## triclinic RbMnO2 (#2), (100) surface, top layer Rb, then Rb and Rb, from the bulk band edges
HSE results
surface electron affinity: -0.67 eV

## orthorhombic Cu3AsS4 (#31), (100) surface, top layer Cu2S2, then CuAsS2, from the bulk band edges
HSE results
surface electron affinity: 5.25 eV

## rhombohedral CsTlV2Br8 (#148)
r2SCAN+U+rVV10 results
magnetic moment: 0.33 μB per atom

## cubic Sc2Rh6B (#225)
PET-MAD-S 1.6 (machine-learned potential) results
lowest optical phonon at the zone centre (negative if imaginary): 105.4 cm⁻¹